We ran r2SCAN on HoNiGa (Pnma) and found that its Ga 4p orbital occupancy per atom is 2.4 and its band center ε_4p − E_F of occupied Ga states is -2.48 eV.

We ran r2SCAN+rVV10 on BaAg₄Sb₃ (P4/mmm) and found that its Ba 5p orbital occupancy per atom is 6.0, its band center ε_5p − E_F of occupied Ba states is -14.03 eV, its Ag 4d orbital occupancy per atom is 9.9, its band center ε_4d − E_F of occupied Ag states is -4.97 eV, its Sb 5s orbital occupancy per atom is 1.7 and its band center ε_5s − E_F of occupied Sb states is -9.74 eV.

When CrRh₃Ga₂ (Cmmm) is calculated with r2SCAN, the Ga 4p orbital occupancy per atom is 2.1 and the band center ε_4p − E_F of occupied Ga states is -4.37 eV.

We ran r2SCAN on MgAuAl₄Ge₂ (R3̄m) and found that its Ge 4p orbital occupancy per atom is 3.5 and its band center ε_4p − E_F of occupied Ge states is -2.93 eV.

When Ba₂ZnGa₃Sn₄ (P4̄m2) is calculated with r2SCAN, the Ba 5p orbital occupancy per atom is 6.0, the band center ε_5p − E_F of occupied Ba states is -14.36 eV, the Zn 3d orbital occupancy per atom is 10, the band center ε_3d − E_F of occupied Zn states is -7.62 eV, the Ga 4s orbital occupancy per atom is 1.3 and the band center ε_4s − E_F of occupied Ga states is -6.62 eV.

When La₂PdZn₃Ga₄ (P4̄m2) is calculated with r2SCAN, the La 5d orbital occupancy per atom is 2.3, the band center ε_5d − E_F of occupied La states is -2.21 eV, the La 4f orbital occupancy per atom is 0.2, the band center ε_4f − E_F of occupied La states is -1.61 eV, the Pd 4d orbital occupancy per atom is 9.3 and the band center ε_4d − E_F of occupied Pd states is -3.16 eV.

When C₁₄H₁₂ClIN₂O₄ (P1̄) is calculated with r2SCAN+rVV10, the N 2p orbital occupancy per atom is 3.1, the occupied N 2p band center relative to the valence band maximum is -4.50 eV, the I 5p orbital occupancy per atom is 4.8, the occupied I 5p band center relative to the valence band maximum is -1.45 eV, the Cl 3p orbital occupancy per atom is 5.0 and the occupied Cl 3p band center relative to the valence band maximum is -2.76 eV.

When Zn3InGa3 (P63/mmc) is calculated with r2SCAN, the Ga 4s orbital occupancy per atom is 1.3, the band center ε_4s − E_F of occupied Ga states is -5.81 eV, the Ga 4p orbital occupancy per atom is 2.2 and the band center ε_4p − E_F of occupied Ga states is -3.94 eV.

When BaPd2As2 (P4/mmm) is calculated with r2SCAN, the Ba 5p orbital occupancy per atom is 6.0, the band center ε_5p − E_F of occupied Ba states is -13.61 eV, the Pd 4d orbital occupancy per atom is 9.3, the band center ε_4d − E_F of occupied Pd states is -2.69 eV, the As 4s orbital occupancy per atom is 1.7 and the band center ε_4s − E_F of occupied As states is -11.00 eV.

When ThCuPO (P4/nmm) is calculated with r2SCAN, the P 3p orbital occupancy per atom is 4.0, the band center ε_3p − E_F of occupied P states is -3.72 eV, the O 2p orbital occupancy per atom is 4.6 and the band center ε_2p − E_F of occupied O states is -5.58 eV.

When LaCo₂Si₂ (P4/nmm) is calculated with r2SCAN, the La 5d orbital occupancy per atom is 2.4, the band center ε_5d − E_F of occupied La states is -2.92 eV, the La 4f orbital occupancy per atom is 0.2, the band center ε_4f − E_F of occupied La states is -1.76 eV, the Co 3d orbital occupancy per atom is 8.0 and the band center ε_3d − E_F of occupied Co states is -1.76 eV.

When SrIrGe (P6₃/mmc) is calculated with r2SCAN, the Ir 5d orbital occupancy per atom is 8.3, the band center ε_5d − E_F of occupied Ir states is -2.55 eV, the Ge 4s orbital occupancy per atom is 1.6, the band center ε_4s − E_F of occupied Ge states is -9.13 eV, the Ge 4p orbital occupancy per atom is 3.1 and the band center ε_4p − E_F of occupied Ge states is -3.33 eV.